The point defect N_Se in AgCuGa₂Se₄ (I4̄) was studied in HSE06 hybrid DFT, where its transition level above valence band (0/-1) equals 0.15 eV and its transition level below conduction band (0/-1) equals 1.16 eV. Cu on Cd's site in zinc-blende CdTe (F-43m) was studied in r²SCAN+rVV10 with HSE06 band edges (remark: further charges may be stable), where its transition level above valence band (0/-1) equals 0.52 eV and its transition level below conduction band (0/-1) equals 1.05 eV. In experiments on CdTe (F-43m), the defect level above the valence band is 0.147 eV (for Cu, acceptor) and the defect level above the valence band is 0.15 eV (for Cu, acceptor, photoluminescence). Within DD-RSH-CAM, Ga on In's site in Ba2InGaO5 (Imma) (remark: further charges may be stable) is found to have a transition level above valence band (+2/0) of 0.90 eV and a transition level below conduction band (+2/0) of 3.23 eV. The point defect Hᵢ in Na₂PdP₂O₇ (C2/c) was studied in DD-RSH-CAM, where its transition level above valence band (+1/0) equals 4.01 eV, its transition level below conduction band (+1/0) equals 2.99 eV, its transition level above valence band (0/-1) equals 5.48 eV and its transition level below conduction band (0/-1) equals 1.52 eV. Within HSE06 hybrid DFT, the point defect Tiᵢ in amorphous La₂O₃ (site-to-site average) (remark: this method failed its lab check; a learned potential made the glass) is found to have a transition level above valence band (+1/0) of 4.10 eV, a transition level below conduction band (+1/0) of 0.68 eV, a transition level above valence band (+4/+2) of 3.52 eV, a transition level below conduction band (+4/+2) of 1.26 eV, a transition level above valence band (+3/+1) of 3.86 eV and a transition level below conduction band (+3/+1) of 0.92 eV. Within r²SCAN with HSE06 band edges, the point defect Asᵢ in rooseveltite (BiAsO₄) is found to have a transition level above valence band (+5/+3) of 1.58 eV, a transition level below conduction band (+5/+3) of 3.24 eV, a transition level above valence band (+3/+1) of 2.94 eV, a transition level below conduction band (+3/+1) of 1.88 eV, a transition level above valence band (+1/0) of 3.01 eV and a transition level below conduction band (+1/0) of 1.81 eV. Within HSE06 hybrid DFT, the point defect V_F in BaSr₂F₆ (I4/mmm) (4d site at (0, 0.5, 0.25)) (remark: further charges may be stable) is found to have a transition level above valence band (+1/0) of 7.21 eV, a transition level below conduction band (+1/0) of 1.46 eV, a transition level above valence band (0/-1) of 8.42 eV and a transition level below conduction band (0/-1) of 0.24 eV. The point defect N_O in Ba₂LaTaO₆ (C2/m) (Wyckoff 8j, x = 0.04, y = 0.27, z = 0.31) was studied in DD-RSH-CAM, where its transition level above valence band (+3/+2) equals 2.15 eV, its transition level below conduction band (+3/+2) equals 4.16 eV, its transition level above valence band (0/-1) equals 2.96 eV and its transition level below conduction band (0/-1) equals 3.35 eV.